Compound; Symmetry; System; Theory; Remark; Result
ZB gallium monoarsenide; -; interstitial Mn atom; r²SCAN with HSE06 band edges; further charges may be stable; "(+1/+2) thermodynamic transition level above the valence band edge 1.04 eV; (+1/+2) thermodynamic transition level below the conduction band edge 0.31 eV"
GaAl3As4; P-43m; As vacancy; HSE; -; "(+1/+3) thermodynamic transition level above the valence band edge 0.34 eV; (+1/+3) thermodynamic transition level below the conduction band edge 1.56 eV; (-1/+1) thermodynamic transition level above the valence band edge 1.10 eV; (-1/+1) thermodynamic transition level below the conduction band edge 0.80 eV"
4H-carborundum; No. 186; P replacing Si complexed with S replacing C; r²SCAN; -; "(+2/+3) thermodynamic transition level above the valence band edge 0.90 eV; (+1/+2) thermodynamic transition level above the valence band edge 1.04 eV"
monoclinic BIT; -; Ti-on-Bi antisite, 2a position with (x, y, z) = (0.45, 0.25, 0.74); r²SCAN with HSE06 band edges; -; "(0/+1) thermodynamic transition level above the valence band edge 2.95 eV; (0/+1) thermodynamic transition level below the conduction band edge 0.88 eV"
Pd3Rb2Se4; No. 70; native Pd interstitial; HSE; further charges may be stable; "(0/+1) thermodynamic transition level above the valence band edge 0.54 eV; (0/+1) thermodynamic transition level below the conduction band edge 1.09 eV"
Sr3O5C; No. 140; Y replacing Sr, Wyckoff position 8h (0.18, 0.68, 0); HSE; -; "(0/+1) thermodynamic transition level above the valence band edge 5.44 eV; (0/+1) thermodynamic transition level below the conduction band edge 1.15 eV; (-1/0) thermodynamic transition level above the valence band edge 6.29 eV; (-1/0) thermodynamic transition level below the conduction band edge 0.29 eV"
Sn2PtFeTa2; No. 122; Sn vacancy; r²SCAN with HSE06 band edges; -; "(-2/-1) thermodynamic transition level above the valence band edge 0.76 eV; (-2/-1) thermodynamic transition level below the conduction band edge 0.64 eV; (-3/-2) thermodynamic transition level above the valence band edge 0.86 eV; (-3/-2) thermodynamic transition level below the conduction band edge 0.54 eV; (-4/-3) thermodynamic transition level above the valence band edge 0.95 eV; (-4/-3) thermodynamic transition level below the conduction band edge 0.45 eV"
spinel MgY2S4; -; S vacancy; HSE; further charges may be stable; "(+1/+2) thermodynamic transition level above the valence band edge 2.28 eV; (+1/+2) thermodynamic transition level below the conduction band edge 0.50 eV; (0/+1) thermodynamic transition level above the valence band edge 2.69 eV; (0/+1) thermodynamic transition level below the conduction band edge 0.09 eV"
MoIn2O6; No. 136; interstitial H atom; DD-RSH-CAM; further charges may be stable; "(0/+1) thermodynamic transition level above the valence band edge 2.56 eV; (0/+1) thermodynamic transition level below the conduction band edge 0.56 eV"
tetragonal strontium magnesium molybdenum oxide; -; Mg-on-Sr antisite; HSE; -; "(0/+2) thermodynamic transition level above the valence band edge 0.92 eV; (0/+2) thermodynamic transition level below the conduction band edge 2.63 eV"
hafnium(IV) oxide (HfO2); No. 29; Al replacing Hf complexed with Y replacing Hf; HSE; "the host may rearrange around Al_Hf–Y_Hf(+2); the host may rearrange around Al_Hf–Y_Hf(+1)"; "(+1/+2) thermodynamic transition level above the valence band edge 0.48 eV; (+1/+2) thermodynamic transition level below the conduction band edge 5.61 eV"
β-trisilicon tetranitride; -; C replacing N complexed with Hf replacing Si; PBE0; some electrons of C_N–Hf_Si(-2) may be the host's own; (-2/-1) thermodynamic transition level above the valence band edge 5.76 eV
alpha-TiNI; Pmmn; interstitial N; HSE; further charges may be stable; "(-1/+1) thermodynamic transition level above the valence band edge 0.12 eV; (-1/+1) thermodynamic transition level below the conduction band edge 0.42 eV"
InAgTeSe; No. 9; Ag vacancy; HSE; -; "(-1/0) thermodynamic transition level above the valence band edge 0.04 eV; (-1/0) thermodynamic transition level below the conduction band edge 0.88 eV"
La5O2NS4; No. 12; interstitial H atom; r²SCAN with HSE06 band edges; -; "(-1/+1) thermodynamic transition level above the valence band edge 1.70 eV; (-1/+1) thermodynamic transition level below the conduction band edge 0.57 eV"
stannite copper cadmium germanium selenide; No. 121; Cd-on-Cu antisite; r²SCAN with HSE06 band edges; further charges may be stable; "(0/+1) thermodynamic transition level above the valence band edge 0.84 eV; (0/+1) thermodynamic transition level below the conduction band edge 0.01 eV"
Ag4P2S7; C2/c; Li on Ag's site, site 8f at 0.24 0.21 0.66; HSE; -; "(-2/0) thermodynamic transition level above the valence band edge 2.26 eV; (-2/0) thermodynamic transition level below the conduction band edge 0.64 eV"
TiBa2OF6; No. 9; interstitial H atom; HSE; further charges may be stable; "(0/+1) thermodynamic transition level above the valence band edge 4.46 eV; (0/+1) thermodynamic transition level below the conduction band edge 1.41 eV"
WScN3; No. 11; interstitial H atom; HSE; -; "(0/+1) thermodynamic transition level above the valence band edge 2.56 eV; (0/+1) thermodynamic transition level below the conduction band edge 0.03 eV"
SrTiO3; R-3c; interstitial Ti; r²SCAN with HSE06 band edges; "further charges may be stable; By its imaginary polar vibration the perfect crystal would distort at 0 K, and these numbers are for the undistorted form"; (+3/+4) thermodynamic transition level above the valence band edge 2.67 eV
alpha-aluminum(III) oxide; -; Mg replacing Al complexed with Ti replacing Al; HSE; -; "(0/+1) thermodynamic transition level above the valence band edge 0.32 eV; (0/+1) thermodynamic transition level below the conduction band edge 7.79 eV; (-1/0) thermodynamic transition level above the valence band edge 4.54 eV; (-1/0) thermodynamic transition level below the conduction band edge 3.57 eV; (-2/-1) thermodynamic transition level above the valence band edge 6.81 eV; (-2/-1) thermodynamic transition level below the conduction band edge 1.30 eV"
α-calcium pentafluoroaluminate; -; Mg replacing Al; DD-RSH-CAM; further charges may be stable; "(-1/0) thermodynamic transition level above the valence band edge 4.81 eV; (-1/0) thermodynamic transition level below the conduction band edge 9.57 eV"
Ga7BN8; No. 8; Cr replacing Ga, site 4b, x/a = 0.34, y/b = 0.24, z/c = 0.17; HSE; -; "(+1/+2) thermodynamic transition level above the valence band edge 0.49 eV; (+1/+2) thermodynamic transition level below the conduction band edge 2.94 eV; (0/+1) thermodynamic transition level above the valence band edge 1.54 eV; (0/+1) thermodynamic transition level below the conduction band edge 1.88 eV; (-1/0) thermodynamic transition level above the valence band edge 2.93 eV; (-1/0) thermodynamic transition level below the conduction band edge 0.50 eV"
InSiTe; No. 166; interstitial H atom; r²SCAN+rVV10 with HSE06 band edges; -; "(-1/+1) thermodynamic transition level above the valence band edge 0.30 eV; (-1/+1) thermodynamic transition level below the conduction band edge 0.60 eV"
AlInCu2Te4; No. 82; Fe replacing Cu, direct coordinates 0 0.5 0.25, Wyckoff symbol 2c; HSE; -; "(0/+1) thermodynamic transition level above the valence band edge 0.78 eV; (0/+1) thermodynamic transition level below the conduction band edge 0.77 eV"
Cd3ZnTe4; P-43m; In on Cd's site; r²SCAN+rVV10 with HSE06 band edges; -; "(0/+1) thermodynamic transition level above the valence band edge 1.70 eV; (0/+1) thermodynamic transition level below the conduction band edge 0.01 eV"
InGaZnO4; P2/m; In vacancy, an ordered alloy; HSE; -; "(-3/-2) thermodynamic transition level above the valence band edge 1.45 eV; (-3/-2) thermodynamic transition level below the conduction band edge 1.53 eV"
AgBaSb; No. 194; native Ag interstitial; HSE; -; "(0/+1) thermodynamic transition level above the valence band edge 0.51 eV; (0/+1) thermodynamic transition level below the conduction band edge 0.00 eV"
Cd3HgS4; No. 215; Li replacing Cd; HSE; -; "(-1/+1) thermodynamic transition level above the valence band edge 0.50 eV; (-1/+1) thermodynamic transition level below the conduction band edge 1.16 eV"
indium tellurate (In2TeO6); No. 150; Te-on-In antisite, Wyck. 3f, x/a = 0.71, y/b = 0, z/c = 0.5; r²SCAN with HSE06 band edges; further charges may be stable; "(+1/+3) thermodynamic transition level above the valence band edge 1.90 eV; (+1/+3) thermodynamic transition level below the conduction band edge 1.19 eV"
langasite-type SnGa5La3O14; -; Zr replacing La; r²SCAN with HSE06 band edges; By its imaginary polar vibration the perfect crystal would distort at 0 K, and these numbers are for the undistorted form; "(+1/+2) thermodynamic transition level above the valence band edge 0.85 eV; (+1/+2) thermodynamic transition level below the conduction band edge 4.33 eV; (-1/+1) thermodynamic transition level above the valence band edge 4.26 eV; (-1/+1) thermodynamic transition level below the conduction band edge 0.92 eV"
melt-quenched amorphous La–O (40 at.% La and 60 at.% O); -; interstitial N atom, avg. over sites; HSE; "this method failed its lab check; a learned potential made the glass"; "(0/+1) thermodynamic transition level above the valence band edge 2.11 eV; (0/+1) thermodynamic transition level below the conduction band edge 2.68 eV; (-1/0) thermodynamic transition level above the valence band edge 2.36 eV; (-1/0) thermodynamic transition level below the conduction band edge 2.43 eV; (-2/-1) thermodynamic transition level above the valence band edge 3.15 eV; (-2/-1) thermodynamic transition level below the conduction band edge 1.64 eV"